Computed values

Calculations on HgGa₄P₄Te in R3m with DFT (r2SCAN) yield a calculated density of 5.367 g/cm³, a mean NN distance of 2.406 Å, an a-axis lattice constant of 3.944 Å, a length of lattice vector c of 50.36 Å and a mean distance between the gallium site and the 4 closest atoms of 2.405 Å.

Calculations on the (101) surface of EuRu2Ge2 in I4/mmm (ending in half a plane of Eu over Ru) with DFT (r2SCAN) yield an atom-projected moment m of the Eu atoms closest to the surface of 6.84 Bohr magnetons.